When tetragonal diplatinum silicide is calculated with r²SCAN, the ħω_p (r²SCAN) is 7.41 eV, the electrical resistivity of a square nanowire 8 nm wide at 300 K (r2SCAN) is 11.3 μΩ-cm, the phonon-limited resistivity at 77 K from the Ziman formula (r2SCAN) is 0.79 μΩ-cm, the temperature coefficient of the phonon-limited resistivity at 300 K in r2SCAN is 0.36 % per K, the Drude mean free time of electrons at 300 K from the r2SCAN functional is 21.2 fs and the maximum-to-minimum directional resistivity ratio is 1.32. We ran r²SCAN on BaCu₆P₂ (P4/mmm, no. 123) and found that its ħω_p (r²SCAN) is 4.49 eV, its electrical resistivity of a square nanowire 8 nm wide at 300 K (r2SCAN) is 28.7 μΩ-cm, its phonon-limited resistivity at 77 K from the Ziman formula (r2SCAN) is 3.39 μΩ-cm, its relative temperature coefficient of the electron-phonon resistivity, d(ln ρ)/dT, at 300 K is 0.36 % per K, its Drude mean free time of electrons at 300 K from the r2SCAN functional is 12.5 fs and its resistivity ratio of the least conductive to the most conductive direction at the r2SCAN level is 1.97.